Ti5MoRh4 in P4/mmm; r2SCAN; states at the Fermi level 0.83 per eV per atom
La3Ge3Br2 in C2/m; r2SCAN+rVV10; elastic constant (C44) 49.6 GPa; elastic constant (C55) 33.1 GPa; elastic constant (C66) 31.5 GPa; elastic constant (C15) 7.0 GPa; elastic constant (C25) 2.2 GPa; elastic constant (C35) -5.7 GPa
tricalcium borate (Ca3(BO3)2) in R-3c, point defect Be_B; HSE06 (remark: further charges may be stable); transition level above valence band (+1/0) 0.69 eV; transition level below conduction band (+1/0) 6.06 eV; transition level above valence band (0/-1) 0.98 eV; transition level below conduction band (0/-1) 5.78 eV
ordered LiMg0.5Cd0.5As in P-4m2, on the lattice of Li2MgCdP2; HSE06; calculated smallest direct gap 2.000 eV
WTa in P4/nmm; r2SCAN; unscreened plasma energy of free electrons 7.44 eV; least unscreened plasma energy over polarisations 7.15 eV; plasmonic quality −ε1/ε2 at 633 nm 0.01; sunlight absorbed by an opaque piece 37 %; daylight through a 10 nm film 21 %; mean interband ε2 from 800 to 2500 nm 21
Al0.8125Ga0.1875As/Al0.125Ga0.875As on GaAs(001); HSE06 + spin-orbit coupling; electron barrier from the first layer into the second -0.126 eV; hole barrier from the first layer into the second -0.402 eV; calculated first layer's gap 1.97 eV; calculated second layer's gap 1.44 eV
IrCoSi4 in P4/mmm; r2SCAN (remark: without LO-TO splitting); highest zone-center phonon 422 cm⁻¹
discandium trisulfide (Sc2S3) in P-3m1, at 300 K; r2SCAN+rVV10; frequency below which heat is carried in 100 nm grains (50%) 90 cm-1; frequency below which heat is carried in 100 nm grains (90%) 189 cm-1
Al9Mn2La in P6/mmm; r2SCAN; interband ε2 (3 eV) 18; interband ε2 (5 eV) 10
Li2Mg8Ni in C2/m; r2SCAN; permittivity at 633 nm (ε1) -26; permittivity at 633 nm (ε2) 26
PdMo2Ti3 in P4/mmm; r2SCAN; volume 15.7 Å³ per atom
cubic Rb2GeF6 in Fm-3m; HSE06; calculated band gap 8.76 eV